First-principles data

1. orthorhombic Al2BiLaO6 (space group Imm2): r²SCAN shifted to the HSE06 gap onset of direct absorption at 1 per μm 5.07 eV, calculated onset above band gap 0.37 eV, onset of direct absorption at 10 per μm 5.34 eV, direct absorption at 589 nm 0.00 per μm, efficiency of an ideal solar cell 0.5 μm thick by direct absorption 0.0 %
2. rhombohedral HfO12P3Ta (space group R3c): r²SCAN shifted to the HSE06 gap onset of direct absorption at 1 per μm 5.58 eV, calculated onset above band gap 0.04 eV, onset of direct absorption at 10 per μm 5.86 eV, direct absorption at 589 nm 0.00 per μm, efficiency of an ideal solar cell 0.5 μm thick by direct absorption 0.0 %
3. hexagonal LiMo2O8Tl3 (space group P63mc): r²SCAN shifted to the HSE06 gap onset of direct absorption at 1 per μm 4.78 eV, calculated onset above band gap 0.08 eV, onset of direct absorption at 10 per μm 4.87 eV, direct absorption at 589 nm 0.00 per μm, efficiency of an ideal solar cell 0.5 μm thick by direct absorption 0.0 %
4. rhombohedral BiOF (bismuthyl fluoride) (space group R-3m): r²SCAN shifted to the HSE06 gap + spin-orbit coupling onset of direct absorption at 1 per μm 4.27 eV, calculated onset above band gap 0.37 eV, onset of direct absorption at 10 per μm 4.72 eV, direct absorption at 589 nm 0.00 per μm, efficiency of an ideal solar cell 0.5 μm thick by direct absorption 0.0 %
5. rhombohedral GeNaO12P3Ti (space group R-3): r²SCAN shifted to the HSE06 gap onset of direct absorption at 1 per μm 4.93 eV, calculated onset above band gap 0.01 eV, onset of direct absorption at 10 per μm 5.01 eV, direct absorption at 589 nm 0.00 per μm, efficiency of an ideal solar cell 0.5 μm thick by direct absorption 0.0 %
6. monoclinic Co3(PO4)2·8H2O (space group C2/m): r²SCAN+U+rVV10 shifted to the HSE06 gap onset of direct absorption at 1 per μm 4.92 eV, calculated onset above band gap 0.68 eV, onset of direct absorption at 10 per μm 7.10 eV, direct absorption at 589 nm 0.00 per μm, efficiency of an ideal solar cell 0.5 μm thick by direct absorption 0.0 %
7. triclinic C12H9CdCl2N3 (space group P-1): r²SCAN+rVV10 shifted to the HSE06 gap onset of direct absorption at 1 per μm 3.43 eV, calculated onset above band gap 0.00 eV, onset of direct absorption at 10 per μm 3.44 eV, direct absorption at 589 nm 0.00 per μm, efficiency of an ideal solar cell 0.5 μm thick by direct absorption 1.6 %
8. triclinic C14H28N2O8 (space group P-1): r²SCAN+rVV10 shifted to the HSE06 gap onset of direct absorption at 1 per μm 7.26 eV, calculated onset above band gap 0.72 eV, onset of direct absorption at 10 per μm 7.58 eV, direct absorption at 589 nm 0.00 per μm, efficiency of an ideal solar cell 0.5 μm thick by direct absorption 0.0 %